Computed values

When La₆CoRh₂Pd (R3, rhombohedral) is calculated with DFT (r2SCAN), the absolute value of the nuclear quadrupole coupling constant of palladium is 103 MHz and the highest ν_NQR(Pd) is 30.8 MHz. We ran DFT (r2SCAN) on HgMg4Se2Te3 (R3m) and found that its mean atomic volume is 31.1 Å³ per atom. We ran DFT (r2SCAN) on LaPdGa₃ (I4mm, tetragonal) and found that its shear modulus of elasticity is 39.5 GPa, its Young's modulus of elasticity is 103 GPa, its Poisson ratio is 0.31, its D_calc is 7.54 g cm⁻³, its bulk modulus is 89.9 GPa and its universal elastic anisotropy (A_U) is 0.15. We ran r²SCAN+rVV10 shifted to the HSE06 gap on Fr₂TaSCl₅ (I4mm, tetragonal) and found that its refractive index at 589 nm (E ⊥ c) is 1.91 and its RI at 589 nm (along c) is 2.10. We ran DFT (r2SCAN) on RbGaH₂AsO₄F₃ (C2/c, monoclinic) and found that its mean onsite force constant of the rubidium atoms is 38 N/m, its mean onsite force constant of the gallium atoms is 338 N/m, its mean onsite force constant of the hydrogen atoms is 230 N/m, its mean onsite force constant of the arsenic atoms is 834 N/m, its mean onsite force constant of the oxygen atoms is 362 N/m and its mean onsite force constant of the fluorine atoms is 113 N/m. We ran RS-DDH on MgHg₂STe₂ (Cm, monoclinic) (under 0.5 GPa pressure) and found that its computed direct gap E_g,dir is 0.800 eV. We ran r²SCAN with HSE06 band edges on a S-on-O substitution in MgSeO₄ (Cmcm, orthorhombic) (8f lattice site located at 0, 0.24, 0.04) and found that its zero-phonon line for electron capture in charge state +1 is 1.97 eV, its lattice relaxation energy for electron capture by the +1 charge state is 0.77 eV, its ⟨ħω⟩ (e⁻ capture, initial q = +1) is 71 meV, its lower limit on the Huang–Rhys factor for electron capture by a center of charge +1 is 10.9, its classical barrier for nonradiative electron capture in the +1 charge state is 0.47 eV and its peak emission energy E_em for electron capture at charge +1 (if radiative) is 1.20 eV. When TaAg₃ (Fm3̄m, cubic) is calculated with PET-OMAD-S (machine-learned potential), the formation energy is 0.38 eV/atom. We ran DFT (r2SCAN) on RbNaTa₂O₆ (P4/mmm, tetragonal) and found that its E(VB) − E(VB−1) is 0.00 eV. We ran r²SCAN+rVV10 on Co3PtSe8 (C2/m) and found that its volume-specific absorption cross-section σ_abs/V of a small sphere in H₂O (400–700 nm) is 15 μm²/μm³ and its volume-specific absorption cross-section σ_abs/V of a small sphere in H₂O (700–1350 nm) is 6.5 μm²/μm³. When Sc₂Sn₃N₄ (Pmm2, orthorhombic) is calculated with r²SCAN+rVV10, the magnetic moment is 0.00 μB per atom. We ran r²SCAN with HSE06 band edges on Sb in contact with InAlP₂ (110) (remark: this method failed a lab check: a barrier's change between two contacts on one III–V crystal; this method failed a lab check: a barrier's change between two nitrides or other such compounds on Si or Ge) and found that its n-type SBH is 1.01 eV and its p-type SBH is 1.22 eV.